According to r²SCAN, Cd2ClF3 [Cmcm] has an energy above hull (E_hull) of 56 meV atom⁻¹, a cohesive energy of 3.17 eV atom⁻¹ and a mass per unit volume of 5.09 g/cm³.
According to HSE06, Rb3Na3CaBr8 [R-3m] has a calculated Eg (direct) of 5.50 eV, a bandgap calculated with spin–orbit coupling (SOC) of 5.32 eV and a calculated SOC-corrected minimum direct gap of 5.32 eV.
At the r2SCAN+rVV10 with HSE06 band edges level, a H vacancy in C15H13F [Cc] (4a position, fractional coordinates 0.3, 0.29, 0.17, equilibrated with the crystal's decomposition phases) shows a formation energy at the VBM for charge state 0 of 1.04 eV and a formation energy at the VBM for charge state -1 of 4.08 eV.
According to PBEsol, Nb3GaN [Cmcm] has an isotropic aggregate VS of 3.479 km/s and a ΘD (elastic) of 477.3 K.
At the r²SCAN level, hexagonal UPt3 shows a ρλ along the worst axis of 20.6 ×10⁻¹⁶ Ω m² and a spin polarization of the current of -9 %.
According to r²SCAN, Na2H2Se [C2/c] has an effective mass of holes at 4° to the ab-plane normal of 1.6 m_0, a mh* (∥ b) of 2.6 m_0 and a hole effective mass mh* at 4° from [100] of 3.7 m_0.
According to r2SCAN+rVV10 with HSE06 band edges, F on S's site in Sb4Se3S3 [Pmc21] (site 2b at 0.5 0.45 0.27, in the growth that favours it most) has a formation energy at the VBM for charge state +1 of -0.47 eV and a formation energy at the VBM for charge state -1 of 2.03 eV.
According to r²SCAN, LiScPb2O6 [R3] has a calculated band gap of 1.52 eV.